1. Mg2HfIr2Au (P4/mmm, No. 123): GGA-PBEsol cell volume (Z = 1) 98.28 Å³
2. BaBe2Al2HfO8 (P-3, No. 147): HSE cell volume (Z = 1) 149.9 Å³
3. SOCl2 (P21/m, No. 11): rVV10 cell volume 187.4 Å³, number of formula units Z 2
4. AuGaTe2 (P4/nmm): MACE-MPA-0 (machine-learned potential) unit cell volume 200.8 Å³, number of atoms in the cell 8
5. Zn2SnGeP4 (I-4, No. 82): HSE unit cell volume 342.9 Å³, number of formula units Z 2
6. Hf2NbZr3GeSi2 (Amm2, No. 38): HSE unit cell volume (18 atoms) 342.6 Å³
7. ZrTiAl (P63/mmc, No. 194): r²SCAN unit cell volume (6 atoms) 113.3 Å³
8. Rh3IrAl4 (P4/mmm, No. 123): MS1 volume of the conventional unit cell (Z = 1) 105.7 Å³, volume per atom 13.22 Å³
9. RuPdCuGa (Pmmm, No. 47): TPSS conventional cell volume 53.62 Å³, number of atoms in the cell 4
10. Li4NiPdAs4 (C2/m, No. 12): GGA-PBEsol unit cell volume (20 atoms) 340.9 Å³, volume per atom 17.04 Å³
11. ScInGa2O6 (P-3m1, No. 164): SevenNet-0+D3(BJ) (machine-learned potential) unit-cell volume 114.6 Å³, number of formula units Z 1
12. HfZr3P2 (I4mm, No. 107): MACE-MPA-0 (machine-learned potential) unit cell volume 216.1 Å³, number of formula units Z 2
13. HgCd3S3Se (R3m, No. 160): Stillinger-Weber (force field) unit cell volume (hexagonal axes) 614.4 Å³, number of formula units Z 3
14. CaGe (Cmcm): GGA-PBEsol unit-cell volume (Z = 4) 192.3 Å³, volume per atom 24.04 Å³
15. Cd2Sn2As3P (C2, No. 5): PET-OMat-S (machine-learned potential) conventional cell volume 459.3 Å³, number of formula units Z 2
16. ZnS (Pnma, No. 62): r²SCAN unit cell volume 170.0 Å³, number of atoms in the cell 8
17. CdSnI4 (C2/m, No. 12): DFT-LDA cell volume V (Z = 2) 435.3 Å³
18. B2 BaO: B1WC unit-cell volume 34.89 Å³, number of atoms in the cell 2
19. Cd3PClI2 (Pm, No. 6): optB88-vdW unit cell volume 241.7 Å³, number of formula units Z 1
20. Na5NiO2(CO3) (Pmm2, No. 25): r2SCAN+U unit cell volume (12 atoms) 177.0 Å³, volume per atom 14.75 Å³
21. C8N4S2 (Imm2): r2SCAN+rVV10 unit cell volume 490.8 Å³, number of atoms in the cell 28
22. AgTeO4 (P-1, No. 2): r²SCAN unit cell volume 158.3 Å³, number of atoms in the cell 12
23. β-CrPO4 (Cmcm, No. 63): r2SCAN+U+rVV10 unit cell volume 244.6 Å³, number of atoms in the cell 24
24. zinc-blende GaP (F-43m, No. 216): PET-OMAD-S (machine-learned potential) unit cell volume (8 atoms) 160.8 Å³
25. HfTe3 (Cmcm, No. 63): r2SCAN+rVV10 unit cell volume (Z = 4) 449.9 Å³, volume per atom 28.12 Å³
26. Zr2TiS6 (C2/m, No. 12): rVV10 cell volume 395.5 Å³, number of formula units Z 2, volume per atom 21.97 Å³
27. Cu14MgHg6In13BS35 (P1, No. 1): r2SCANh conventional cell volume (Z = 1) 1517 Å³, volume per atom 21.67 Å³
28. Ta3WB3 (R3m): r²SCAN conventional cell volume (hexagonal axes, Z = 3) 270.9 Å³
29. W2IrB2 (Fddd, No. 70): r²SCAN cell volume 538.0 Å³, number of formula units Z 8, volume per atom 13.45 Å³
30. SiSn (P63mc, No. 186): r²SCAN volume of the unit cell 326.4 Å³, number of formula units Z 6
31. Cu4Zn2HfTiSe8 (C2, No. 5): GGA-PBE conventional cell volume 746.7 Å³, number of formula units Z 2
32. BeCd5O6 (P3m1, No. 156): GGA-PBEsol cell volume V (Z = 1) 176.7 Å³